Simulation summary

rutile TaO2; r2SCAN meta-GGA; formation energy per atom: -2.81 eV per atom
Sr2CoO3Cl [Pmmn]; r2SCAN meta-GGA; calculated density: 4.84 g/cm3; E_coh: 5.01 eV per atom
NaMg4Tl4Pb [P4/m]; PBEsol, quasi-harmonic to first order; direction-averaged linear CTE at room temperature from PBEsol: 29.1 ppm/°C; average Grüneisen parameter at room temperature (PBEsol): 1.81; αV BT (300 K, PBEsol): 3.00 MPa/K
In2Ga2Se3Te [P3m1], neutral In-on-Ga antisite (next to 1 In and 3 Se), 32-atom cell, from the pure elements; PBE+D3(BJ); formation enthalpy: 0.03 eV
β-Ca3N2; r2SCAN meta-GGA; calculated density: 2.72 g/cm3; energy relative to the most stable decomposition products: 17 meV per atom; E_coh: 4.10 eV per atom; vs measured: Ca3N2 (Ia-3): density 2.63 g/cm³ (288 to 298 K)
RbNbB2O6 [Pmn2_1]; r2SCAN, of the electrons alone, at long wavelengths; optical index n: 1.779; Δn: 0.047; vs measured: RbNbB2O6 (phase not stated): refractive index 1.802 (at 589 nm, greatest principal value)
Ni(OH)3 [R3c]; r2SCAN+U+rVV10; cell volume per atom: 6.9 Å3/atom
Gd3(BO3)S3 [P-1]; DFT (PBE); calculated density: 6.07 g/cm3; energy relative to the most stable decomposition products: 8 meV per atom; E_coh: 6.16 eV per atom
alpha-Ta2C [P-3m1], -2.4% biaxial strain in the (0001) plane; PET-MAD-S 1.6 (machine-learned potential); lowest optical-branch frequency at the BZ center (negative for an imaginary mode): 117.9 cm^-1
Li3MgSi2 [R3m]; PBEsol with the coupling to phonons; electronic heat capacity coefficient γel: 3.65 mJ/(mol K²)
Cs2CaSi4 [P2_1/m]; r2SCAN meta-GGA; calculated density: 3.07 g/cm3; energy relative to the most stable decomposition products: 35 meV per atom; E_coh: 3.40 eV per atom
AuAg2Cd [P-3m1]; PBEsol+SOC; calculated band gap: 0.00 eV